According to DFT-HSE06, CN (space group P-6m2) (remark: doubtful: it includes the strain energy of another functional's geometry) has a total energy with respect to the Pnnm structure of 3259 meV/atom.